Within PET-OMat-S (machine-learned potential), HfZr7Si8 (C2) is found to have a cell volume of 564.5 Å³ and a number of formula units Z of 2.
RhAlIn2 (Pnma, orthorhombic) was studied in PET-OMat-S (machine-learned potential), where its cell volume V equals 316.4 Å³ and its number of atoms in the cell equals 16.
BaCaNb4O8 (P2/c, monoclinic) was studied in r2SCAN meta-GGA, where its unit cell volume equals 376.6 Å³ and its number of formula units Z equals 2.
Within r2SCAN+rVV10, LiMgIn3P4 (I222, orthorhombic) is found to have a conventional cell volume (18 atoms) of 414.5 Å³.
Within DFT (PBE), R-manganese dioxide is found to have a cell volume of 122.6 Å³ and a number of formula units Z of 4.
Within r2SCAN meta-GGA, La2Y4Li5Ag (I4/mmm) is found to have a volume of the conventional unit cell of 639.5 Å³ and a number of formula units Z of 2.
VRhCoPd (Pmmm) was studied in MACE-MPA-0 (machine-learned potential), where its unit-cell volume equals 53.13 Å³, its number of formula units Z equals 1 and its volume per atom equals 13.28 Å³.
RuIr2NbO8 (Cmm2) was studied in DFT (PBEsol), where its conventional cell volume equals 260.7 Å³ and its number of formula units Z equals 2.
ZnSe (zinc selenide) (P4_2/mnm, tetragonal) was studied in DFT-LDA, where its unit cell volume (8 atoms) equals 183.7 Å³.
Within PET-OMat-S (machine-learned potential), PtCoPb2O6 (R-3, rhombohedral) is found to have a unit cell volume (hexagonal axes, Z = 3) of 383.1 Å³.
Within N12, Ag2Ga2SSe3 (C2, monoclinic) is found to have a cell volume V (16 atoms) of 377.8 Å³.
Ag2AlGaS4 (I-4, tetragonal) was studied in PET-OMAD-S+D3(BJ) (machine-learned potential), where its conventional cell volume (16 atoms) equals 323.0 Å³ and its volume per atom equals 20.18 Å³.